{"compound": "Y3AuC", "space_group": "Pnma", "method": "DFT-r2SCAN", "calculated band gap in the presence of spin-orbit coupling [eV]": 0.00}
{"compound": "orthorhombic SrCuSn2", "space_group": "Cmcm", "method": "DFT-r2SCAN", "calculated band gap in the presence of spin-orbit coupling [eV]": 0.00}
{"compound": "AgAl0.9In0.1Te2", "space_group": "I-42d", "system": "chemically disordered alloy", "method": "DFT-HSE06", "calculated band gap in the presence of spin-orbit coupling [eV]": 1.80, "calculated E_g bowing factor [eV]": 0.53}
{"compound": "trigonal AsTe", "space_group": "P-3m1", "method": "DFT-HSE06", "calculated band gap in the presence of spin-orbit coupling [eV]": 0.00}
{"compound": "trigonal SbSe", "space_group": "P-3m1", "method": "r2SCAN+rVV10", "calculated band gap in the presence of spin-orbit coupling [eV]": 0.00}
{"compound": "tetragonal NiPt", "space_group": "P4/nmm", "method": "DFT-r2SCAN", "calculated band gap in the presence of spin-orbit coupling [eV]": 0.00, "measured": "Pt0.5Ni0.5 (alloy, disordered fcc, Fm-3m): band gap = 0 eV (a metal, no gap)"}
{"compound": "Cu2ZnSi0.25Sn0.75S4", "space_group": "Pmn2_1", "system": "chemically disordered alloy", "method": "DFT-HSE06", "calculated band gap in the presence of spin-orbit coupling [eV]": 1.47, "calculated E_g bowing factor [eV]": 0.62}
{"compound": "tetragonal ZrTa4Nb5", "space_group": "P4/mmm", "method": "DFT-r2SCAN", "calculated band gap in the presence of spin-orbit coupling [eV]": 0.00}
{"compound": "orthorhombic BaRu3Sn6", "space_group": "Cmcm", "method": "DFT-r2SCAN", "calculated band gap in the presence of spin-orbit coupling [eV]": 0.00}
{"compound": "PtAgBi", "space_group": "F-43m", "method": "DFT-HSE06", "calculated band gap in the presence of spin-orbit coupling [eV]": 0.00}
{"compound": "tetragonal Rh4Cu3Sb", "space_group": "I4/mmm", "method": "DFT-r2SCAN", "calculated band gap in the presence of spin-orbit coupling [eV]": 0.00}
{"compound": "tetragonal Y2HfAlN", "space_group": "P4/mmm", "method": "DFT-r2SCAN", "calculated band gap in the presence of spin-orbit coupling [eV]": 0.00}
{"compound": "triclinic PtPS4", "space_group": "P-1", "method": "r2SCAN+rVV10", "calculated band gap in the presence of spin-orbit coupling [eV]": 0.00}
{"compound": "PaH2Te", "space_group": "Pmmn", "method": "DFT-r2SCAN", "calculated band gap in the presence of spin-orbit coupling [eV]": 0.00}
{"compound": "hexagonal Hf2VAl3", "space_group": "P6_3/mmc", "method": "DFT-r2SCAN", "calculated band gap in the presence of spin-orbit coupling [eV]": 0.00}
{"compound": "tetragonal Y2PdAu3Al4", "space_group": "P-4m2", "method": "DFT-r2SCAN", "calculated band gap in the presence of spin-orbit coupling [eV]": 0.00}
{"compound": "rhombohedral Ba2Pd3Au", "space_group": "R-3m", "method": "DFT-r2SCAN", "calculated band gap in the presence of spin-orbit coupling [eV]": 0.00}
{"compound": "monoclinic VTeSe4", "space_group": "C2/m", "method": "r2SCAN+rVV10", "calculated band gap in the presence of spin-orbit coupling [eV]": 0.00}
{"compound": "SrBiSb", "space_group": "P21/m", "method": "r2SCAN+rVV10", "calculated band gap in the presence of spin-orbit coupling [eV]": 0.00}
{"compound": "hexagonal CaCuSn", "space_group": "P-6m2", "method": "DFT-r2SCAN", "calculated band gap in the presence of spin-orbit coupling [eV]": 0.00}
{"compound": "Ta5Ru", "space_group": "C2/m", "method": "DFT-r2SCAN", "calculated band gap in the presence of spin-orbit coupling [eV]": 0.00}
{"compound": "TiV2W", "space_group": "P4/mmm", "method": "DFT-r2SCAN", "calculated band gap in the presence of spin-orbit coupling [eV]": 0.00}
{"compound": "Ba2Sn0.722Zr0.278O4", "space_group": "I4/mmm", "system": "random alloy", "method": "DFT-HSE06", "calculated band gap in the presence of spin-orbit coupling [eV]": 4.72, "calculated min. direct gap [eV]": 5.04}
{"compound": "tetragonal BaRu2Sb2", "space_group": "I4/mmm", "method": "DFT-HSE06", "calculated band gap in the presence of spin-orbit coupling [eV]": 0.00}
{"compound": "rhombohedral Na4ScPa3Te8", "space_group": "R-3m", "method": "r2SCAN+rVV10", "calculated band gap in the presence of spin-orbit coupling [eV]": 0.10}
{"compound": "hexagonal Sr5Bi3", "space_group": "P6_3/mcm", "method": "r2SCAN+rVV10", "calculated band gap in the presence of spin-orbit coupling [eV]": 0.00}
{"compound": "tetragonal MnAgAuGa", "space_group": "P-4m2", "method": "DFT-r2SCAN", "calculated band gap in the presence of spin-orbit coupling [eV]": 0.00}
{"compound": "Eu2AgTe4", "space_group": "P-4m2", "method": "r2SCAN+rVV10", "calculated band gap in the presence of spin-orbit coupling [eV]": 0.00}
{"compound": "tetragonal ZrTi2Pt9", "space_group": "P4/mmm", "method": "DFT-r2SCAN", "calculated band gap in the presence of spin-orbit coupling [eV]": 0.00}
{"compound": "tetragonal Mn3Pd12Sn", "space_group": "P4/mmm", "method": "DFT-r2SCAN", "calculated band gap in the presence of spin-orbit coupling [eV]": 0.00}
{"compound": "trigonal Rh2SnS3", "space_group": "P-3m1", "method": "DFT-HSE06", "calculated band gap in the presence of spin-orbit coupling [eV]": 0.00}
{"compound": "tetragonal Sc3RhAu2", "space_group": "P4/mmm", "method": "DFT-r2SCAN", "calculated band gap in the presence of spin-orbit coupling [eV]": 0.00}